Simulation summary

Within rev-vdW-DF2, tetragonal CuMoTi (P4/nmm) (remark: doubtful: it includes the strain energy of another functional's geometry) is found to have a ΔEf of -0.2 eV/atom.

Within r²SCAN+rVV10 with HSE06 band edges, the point defect Teᵢ in monoclinic Cu₂SiTe₃ (Cc) (in the growth that favours it most) (remark: further charges may be stable) is found to have a midgap formation energy of 2.60 eV.

Within r²SCAN, beta-SrNH is found to have a frequency of the most intense IR-active phonon of 152 cm-1, an IR intensity of the most intense mode of 599 km/mol, a total infrared intensity of 1710 km/mol and a wavenumber of the highest-lying longitudinal polar phonon of 3307 cm-1.

tetragonal ZnHfSc₂N (P4/mmm) was studied in r²SCAN, where its volume-normalized absorption cross section of a small nanosphere in water (400–700 nm) equals 12 μm²/μm³ and its volume-normalized absorption cross section of a small nanosphere in water (700–1350 nm) equals 3.9 μm²/μm³.